Calculated properties

tetragonal CaPdPtIn$_{2}$ (P4/nmm) was studied in DFT-r2SCAN, where its Fermi-level density of states equals 0.46 per eV per atom.
Ag4AuTe5 (I4/m) was studied in r2SCAN+rVV10, where its real part ε$_{1}$ of the complex permittivity for 633 nm light equals -8.3 and its Im(ε) at 633 nm equals 3.5.
Within DFT-r2SCAN, ZnAlAsTe (R3m) (remark: without LO-TO splitting) is found to have a top zone-centre optical mode of 336 cm^-1.
$\mathrm{As_{i}}$ in orthorhombic In$_{4}$As$_{3}$P (Pmm2) (in the growth limit that most favours this defect) was studied in r2SCAN+rVV10 with HSE06 band edges (remark: further charges may be stable), where its defect formation enthalpy with the Fermi energy at midgap equals 2.75 eV.
InOF (Fddd) was studied in DFT-HSE06, where its calculated minimum direct band gap equals 3.11 eV and its calculated SOC-corrected band gap equals 3.11 eV.
Within DFT-r2SCAN, tetragonal HgCdBe$_{2}$Te$_{4}$ (I$\bar{4}$2m) is found to have a net spin moment of 0.00 Bohr magnetons per atom.
C18H24CuN2O12 (P-1) was studied in r2SCAN+rVV10, where its calculated V(∂E$_{g}$^dir/∂V) equals -1.49 eV and its B equals 16.9 GPa.
The (001) facet of monoclinic MgTa$_{4}$O$_{11}$ (C2) was studied in DFT-r2SCAN, where its specific surface energy equals 1.73 J/m².
Within DFT-r2SCAN, crystalline Zr3Mo on amorphous Al2O3 with 7 O/nm² between them (remark: a learned potential made the glass) is found to have a metal work function after separation from the dielectric of 3.346 eV and a rigid work of separation of 2.560 J/m².
Within TM, tetragonal TiMn$_{2}$In (P4/mmm) (cell parameters taken from TiMn$_{2}$Al) (remark: doubtful) is found to have a D(E) averaged from about 0.2 eV below to about 0.2 eV above E$_{F}$ of 0.494 states/eV per atom, a ⟨v$_{F}$⟩ of 2.517 10⁵ m/s, a degree of spin polarisation around E$_{F}$ of -48.50 % and a largest local magnetic moment (spin contribution) of 1.807 μ_B.
The (102) facet of tetragonal AgCuAl$_{2}$Te$_{4}$ (I$\bar{4}$) (terminated by Te over AgCuAl$_{2}$Te$_{3}$, from the bulk band edges) was studied in DFT-HSE06, where its surface electron affinity (EA) equals 3.38 eV.
Within DFT-HSE06, tetragonal CaAg$_{2}$SnSe$_{4}$ (I$\bar{4}$2m) (cell parameters taken from CaAg$_{2}$SnS$_{4}$) is found to have a mean nearest-neighbor separation of 2.521 Å and an average Se-site bond length (4 nearest neighbors) of 2.573 Å.
Within DFT-r2SCAN, TiVCr (Cmcm) is found to have a volume of 14.3 Å³/atom.
Within DFT-r2SCAN, orthorhombic MgAuO$_{2}$ (Cmmm) is found to have an elastic constant C$_{44}$ of 79.2 GPa, an elastic constant C$_{55}$ of 21.0 GPa and an elastic constant C$_{66}$ of 36.7 GPa.
I41/amd Sn(110) on Pnma SrCaSi(001) was studied in r2SCAN+rVV10 with HSE06 band edges (remark: this method failed a lab check: a barrier's change between two metals on one substrate), where its n-type barrier height equals 0.59 eV and its p-type barrier height equals 0.25 eV.
Within DFT-r2SCAN, trigonal Rb$_{2}$SnF$_{6}$ (P$\bar{3}$m1) is found to have a DOS effective mass m$_{d}$* of the conduction band of 0.67 m0, an effective density of states in the conduction band at 300 K of 1.4e+19 cm^-3, an energy separation between the two lowest conduction bands of 4.06 eV, a hole mass of 19 m0, a hole DOS effective mass of 33 m0 and an effective valence band density of states (300 K) of 4.7e+21 cm^-3.
UB2 (P6/mmm) was studied in DFT-r2SCAN (remark: the magnetic order is undecided), where its net spin moment equals 0.40 Bohr magnetons per atom.
Within DFT-r2SCAN, trigonal Cu$_{2}$AgSi$_{3}$P$_{3}$S$_{3}$ (P31m) is found to have a shear modulus of 44 GPa and an elastic modulus of 114 GPa.
tetragonal Pd$_{20}$AgAu$_{3}$ (I4/mmm) (+2.4% [110] uniaxial strain) was studied in TM, where its D(E) averaged from about 0.4 eV below to about 0.4 eV above E$_{F}$ equals 1.461 states/eV per atom.
Within BEEF-vdW, the (100) facet of monoclinic Ta$_{6}$Nb (C2/m) (5.1 Å thick layer) is found to have a calculated band gap of 0.00 eV.
triclinic Mg$_{7}$(HPO$_{4}$)$_{4}$(PO$_{4}$)$_{2}$ (P$\bar{1}$) was studied in DFT-HSE06, where its calculated minimum direct band gap equals 7.34 eV and its calculated SOC-corrected band gap equals 7.23 eV.
orthorhombic Sr$_{2}$Pt$_{5}$Si$_{4}$ (Fmmm) was studied in DFT-r2SCAN, where its calculated band gap equals 0.00 eV.
Within DFT-r2SCAN, tetragonal CuFeRhS$_{4}$ (P4$_{1}$22) is found to have an effective mass of electrons in the (001) plane of 0.66 m0 and a m$_{e}$* along c of 1.5 m0.
Mg15PtHf8O32 (P1) was studied in DFT-r2SCAN, where its bulk modulus equals 139 GPa.